NaCdZnAlS4 in I-4
functional: DFT-r2SCAN
net moment: 0.00 μB/atom